DFT results

zinc-blende GaP was studied in PBE+D3, where its unit cell volume equals 167.4 Å³, its number of atoms in the cell equals 8 and its volume per atom equals 20.93 Å³.

C5Si in P3m1 was studied in non-SCC DFTB+LJ (tight binding), where its unit-cell volume (6 atoms) equals 46.54 Å³.

Within GFN1-xTB (tight binding), ordered Ge0.25Si0.75 in R-3m is found to have a cell volume (hexagonal axes, 24 atoms) of 541.0 Å³.

LaP5 in P21/m was studied in r2SCAN meta-GGA, where its conventional cell volume equals 265.6 Å³, its number of atoms in the cell equals 12 and its volume per atom equals 22.13 Å³.

Within r2SCAN meta-GGA, Ta2Nb2CN in Pm is found to have a volume of the conventional unit cell (6 atoms) of 82.39 Å³ and a volume per atom of 13.73 Å³.

Within r2SCAN+D3(BJ)-ATM, V3O in I-42m is found to have a volume of the conventional unit cell of 353.7 Å³ and a number of atoms in the cell of 32.

Zr5As4 in P63/mcm was studied in r2SCAN meta-GGA, where its conventional cell volume (18 atoms) equals 339.5 Å³.

Rb4AlGa3Si2Ge2 in Imm2 was studied in PET-MAD-S 1.6 (machine-learned potential), where its unit cell volume equals 712.1 Å³ and its number of atoms in the cell equals 24.

Within HSE06 hybrid DFT, Ta3TiV6Cu2 in R3m is found to have a unit cell volume (hexagonal axes, Z = 3) of 519.2 Å³ and a volume per atom of 14.42 Å³.

Ba2HfSe4 in Cmce was studied in r2SCAN+D3, where its volume of the unit cell (Z = 4) equals 861.6 Å³ and its volume per atom equals 30.77 Å³.

Within DFT (PBEsol), ZrNbN2 in P-6m2 is found to have a cell volume of 44.20 Å³, a number of atoms in the cell of 4 and a volume per atom of 11.05 Å³.

Within r2SCAN meta-GGA, Hf3SnO8 in P-43m (remark: doubtful: two programs disagree under PBEsol) is found to have a conventional cell volume of 131.2 Å³ and a number of formula units Z of 1.

Li5SbO4 in C2/m was studied in MACE-MPA-0 (machine-learned potential), where its unit-cell volume (Z = 2) equals 228.3 Å³ and its volume per atom equals 11.42 Å³.

Ba2ZnBi2 in Ibam was studied in r2SCAN+rVV10, where its unit cell volume equals 744.4 Å³, its number of formula units Z equals 4 and its volume per atom equals 37.22 Å³.

ordered Sn0.5Ge1.5C3 in I-4m2 was studied in DFT (PBEsol), where its volume of the unit cell (20 atoms) equals 226.8 Å³.

Within r2SCAN meta-GGA, LiYGaPN4 in I-4 is found to have a volume of the unit cell (Z = 2) of 174.6 Å³ and a volume per atom of 10.91 Å³.

Within DFT (PBEsol), Nb2AuC in R-3m is found to have a volume of the unit cell (hexagonal axes, Z = 3) of 176.0 Å³.

Sr3RuSb3 in P1 was studied in r2SCAN+rVV10, where its volume of the unit cell equals 1747 Å³ and its number of atoms in the cell equals 56.

Ba3CaO4 in Pm-3m was studied in PET-OMAD-S (machine-learned potential), where its unit cell volume (8 atoms) equals 155.4 Å³ and its volume per atom equals 19.42 Å³.

Within DFT (PBEsol), TiCuGeSi in P4/nmm is found to have a unit-cell volume of 112.2 Å³ and a number of atoms in the cell of 8.

Se in Pm-3m was studied in PBE+D3(BJ), where its cell volume equals 21.77 Å³ and its number of atoms in the cell equals 1.

Within DFT (PBEsol), Cd3Hg4S4Se3 in R3m is found to have a unit cell volume (hexagonal axes) of 1120 Å³ and a number of atoms in the cell of 42.

BaMgAg2Zn in Imm2 was studied in r2SCAN meta-GGA, where its volume of the conventional unit cell (10 atoms) equals 246.6 Å³.

Within DFT-LDA, PbZnSeTe in P3m1 is found to have a unit cell volume of 120.4 Å³, a number of formula units Z of 1 and a volume per atom of 30.10 Å³.

Within MACE-MPA-0 (machine-learned potential), Ta2NbMo5 in C2/m is found to have a unit cell volume (Z = 2) of 264.9 Å³ and a volume per atom of 16.56 Å³.

Within HISS, Sr2AlNbO6 in Fm-3m is found to have a cell volume (Z = 4) of 463.8 Å³.

Within Stillinger-Weber (force field), Cd3ZnSe4 in P3m1 is found to have a unit cell volume of 210.6 Å³ and a number of formula units Z of 1.

TiNiSi-type TiPtGe was studied in PET-MAD-S 1.6 (machine-learned potential), where its conventional cell volume (12 atoms) equals 187.6 Å³ and its volume per atom equals 15.63 Å³.

Th3Ni3Bi4 in P4/nmm was studied in r2SCAN meta-GGA, where its cell volume V equals 495.2 Å³ and its number of formula units Z equals 2.

Ga3AlAs4 in Pm was studied in PET-OMat-S+D3(BJ) (machine-learned potential), where its unit cell volume equals 183.2 Å³, its number of formula units Z equals 1 and its volume per atom equals 22.90 Å³.

Within HSE06 hybrid DFT, rock-salt SrO in Fm-3m is found to have a unit cell volume (8 atoms) of 137.0 Å³.

LiAsSeS in Pm was studied in r2SCAN meta-GGA, where its cell volume equals 83.44 Å³ and its number of formula units Z equals 1.